{"formula": "CsCu2IBrCl", "sg": "P21/m", "xc": "r2SCAN+rVV10", "energy above hull [meV/atom]": 0.0, "cohesive energy [eV/atom]": 3.20, "density [g/cm³]": 4.89, "formation energy with spin-orbit coupling [eV/atom]": -0.979}
{"formula": "C13H13F3O2", "sg": "#2", "xc": "r2SCAN+rVV10", "energy above hull [meV/atom]": 194, "cohesive energy [eV/atom]": 4.90, "density [g/cm³]": 1.56}